Computed values

r2SCAN gives Sn8AgSr2 (space group P4/mmm) a real dielectric function ε1(633 nm) of -24 and an absorptive part ε2 of the complex permittivity for 633 nm light of 17.

r2SCAN+U predicts that MnK3F6 (space group P2_1/c) has a C11 of 45.6 GPa, a C12 of 37.2 GPa, a C13 of 33.5 GPa, a C22 of 51.0 GPa, a C23 of 31.4 GPa and a C33 of 62.2 GPa.